hexagonal BO$_{3}$PSr$_{3}$ (P6$_{3}$/mmc) was studied in r2SCAN shifted to the HSE06 gap, where its direct optical absorption onset E$_{onset}$ at 1 μm⁻¹ equals 3.37 eV, its calculated energy difference ΔE (absorption onset minus band gap) equals 0.45 eV, its direct optical absorption onset E$_{onset}$ at 10 μm⁻¹ equals 3.48 eV, its direct contribution to the absorption coefficient at 589 nm equals 0.00 per μm and its maximum theoretical PV efficiency for a 0.5-micrometer-thick absorber (direct absorption only) equals 1.8 %.